crystal	space group	method	result
protoenstatite (MgSiO3)	-	rigid-ion Morse (force field)	unit cell volume (40 atoms) 441.2 Å³
Sr2SiO4	Pnma	r2SCAN	unit cell volume (Z = 4) 448.8 Å³